monoclinic lutetium orthoaluminate in P21/m
functional: r2SCAN
unit cell volume (Z = 4): 219.6 Å³

tetragonal RbAgC2 in P4/mmm
functional: PBEsol
unit cell volume: 104.6 Å³
number of atoms in the cell: 4

hexagonal Ti3Ir2PdAl3 in P-62m
functional: SevenNet-l3i5 (machine-learned potential)
unit cell volume (9 atoms): 137.8 Å³

triclinic K3ScH5F in P1
functional: PET-MAD-S 1.6 (machine-learned potential)
unit cell volume (10 atoms): 176.3 Å³

hexagonal Ti6HfAl in P-6m2
functional: PBEsol
unit cell volume: 136.9 Å³
number of atoms in the cell: 8

monoclinic Na3CeF7 in Cm
functional: r2SCAN
unit cell volume (Z = 2): 327.8 Å³
volume per atom: 14.90 Å³

BNbO4 in I41/amd
functional: r2SCAN
unit cell volume (Z = 4): 213.0 Å³

Pt3Ni7 in Pmm2
functional: EAM (force field)
unit cell volume (10 atoms): 119.7 Å³

rhombohedral CaCNBi in R3m
functional: r2SCAN
unit cell volume (hexagonal axes, 12 atoms): 301.7 Å³
volume per atom: 25.14 Å³

CdCl2-type cobaltous chloride
functional: r2SCANh
unit cell volume (hexagonal axes, Z = 3): 197.0 Å³

rhombohedral barium metatitanate
functional: r2SCAN
unit cell volume (hexagonal axes): 195.4 Å³
number of atoms in the cell: 15
volume per atom: 13.03 Å³

SrCaZrMnO6 in Pmmm
functional: MACE-MPA-0 (machine-learned potential)
unit cell volume (Z = 1): 129.0 Å³
volume per atom: 12.90 Å³